At the r2SCAN meta-GGA level, DyNiGa2 (Cmcm) shows an interband ε2 (3 eV) of 12 and an interband ε2 (5 eV) of 8.9.
At the r2SCAN+rVV10 level, Bi2Cu2InO4Te2 (I4/mmm) shows an interband ε2 (0.5 eV) of 3.4, an interband ε2 (0.75 eV) of 3.2, an interband ε2 (1 eV) of 4.2, an interband ε2 (1.25 eV) of 4.9, an interband ε2 (1.5 eV) of 2.6 and an interband ε2 (2 eV) of 2.2.